| compound | symmetry | case | functional | S_298.15 [J/(mol K)] | observed |
|---|---|---|---|---|---|
| CaAlSiH | P3m1, No. 156 | - | PBEsol | 83.12 | - |
| TlYS2 | R-3m, No. 166 | - | PBEsol | 155.04 | - |
| NaScS2 | R-3m, No. 166 | - | PET-OMAD-S (machine-learned potential) | 111.36 | - |
| A-type yttria (Y2O3) | - | - | PBEsol | 105.10 | Y2O3 (Ia-3): standard entropy 99.08 J/(mol K) (298 K) |
| B2NP | P3m1, No. 156 | - | PET-OMAD-S (machine-learned potential) | 34.028 | - |
| AgAl3 | I4/mmm, No. 139 | - | PBEsol | 138.16 | - |
| NaScSe2 | R-3m, No. 166 | - | PET-OMAD-S (machine-learned potential) | 141.40 | - |
| SiC | P-6m2 | - | PET-OMAD-S (machine-learned potential) | 19.972 | SiC (hexagonal, P63mc): standard entropy 3.94 cal/(mol K) (298.15 K) |
| TlLuS2 | R-3m, No. 166 | - | PBEsol | 160.96 | - |
| 2H-silver indium oxide (AgInO2) | P63/mmc, No. 194 | - | PET-OMAD-S (machine-learned potential) | 109.24 | - |
| GaAl2P3 | P3m1, No. 156 | - | PBEsol | 138.12 | - |
| SrZn2As2 | P-3m1, No. 164 | - | PET-OMAD-S (machine-learned potential) | 188.75 | - |
| δ-Al3Ni2 | - | - | PET-OMAD-S (machine-learned potential) | 118.20 | standard entropy 136.5 J/(mol K) (δ, 298 K) |
| YAlN2 | P3m1, No. 156 | - | PET-OMAD-S (machine-learned potential) | 73.16 | - |
| rutile SnO2 | P42/mnm | - | PET-OMAD-S (machine-learned potential) | 57.03 | standard entropy 49 J/(mol K) (tetragonal, 298.15 K) |
| TaMo2 | I4/mmm, No. 139 | - | PBEsol | 89.34 | - |
| NaYSe2 | R-3m, No. 166 | - | LDA | 145.96 | - |
| hcp Ag | P63/mmc | started as hcp | PBEsol | 41.78 | Ag (native silver, Fm-3m): standard entropy 42.55 J/(mol K) (298 K) |
| alpha-NbPd3 | - | - | PET-OMAD-S (machine-learned potential) | 136.72 | - |
| Ta2VN3 | P-6m2, No. 187 | - | PBEsol | 91.32 | - |
| α-lithium antimonide (Li3Sb) | - | - | PET-OMAD-S (machine-learned potential) | 110.12 | - |
| RbYS2 | R-3m | - | PET-OMAD-S (machine-learned potential) | 139.48 | - |
| 3R-calcium disilicide (CaSi2) | R-3m, No. 166 | - | PET-OMAD-S (machine-learned potential) | 75.30 | - |
| ScYAlN3 | P3m1, No. 156 | - | PBEsol | 100.44 | - |